DFT results

Compound, Symmetry, Functional, Remark, Result
PdSe, P42/mmc, r²SCAN, -, unit cell volume 87.48 Å³; number of formula units Z 2; volume per atom 21.87 Å³
YHfN, R-3m, r²SCAN, -, unit cell volume (hexagonal axes) 323.1 Å³; number of formula units Z 6
K2SnO3, Pnma, LDA, -, unit cell volume (Z = 4) 396.4 Å³
CaCuGa2Si, Imm2, r²SCAN, -, unit cell volume 176.4 Å³; number of atoms in the cell 10
Zr12P13Se11, Pmm2, r2SCAN+rVV10, -, unit cell volume (36 atoms) 657.4 Å³
CdBr2Cl3, P-1, r2SCAN+rVV10, -, unit cell volume (Z = 4) 660.0 Å³
ScMgB, Cmcm, r²SCAN, -, unit cell volume 200.5 Å³; number of formula units Z 4
TaNbC2, R-3m, PBEsol, -, unit cell volume (hexagonal axes) 131.8 Å³; number of formula units Z 3
AlB2-type WB2, P6/mmm, PBEsol, -, unit cell volume 26.08 Å³; number of atoms in the cell 3; volume per atom 8.693 Å³
YBi3O6, Fmm2, r²SCAN, -, unit cell volume (160 atoms) 2688 Å³
Ru3SiGe4, P3m1, r²SCAN, -, unit cell volume (Z = 1) 141.4 Å³
Zn3Sb2, Pn-3m, r²SCAN, -, unit cell volume (10 atoms) 247.5 Å³
Cu3AlO6, Pmma, r²SCAN, -, unit cell volume (Z = 2) 194.0 Å³
AuSiAs, Cc, r2SCAN+rVV10, -, unit cell volume (Z = 4) 242.8 Å³
CaMnO3, P63/mmc, CHGNet 0.3.0 (machine-learned potential), not the ground state, unit cell volume (Z = 4) 231.4 Å³
GaInAs2, P4/mmm, PBEsol, -, unit cell volume 83.06 Å³; number of atoms in the cell 4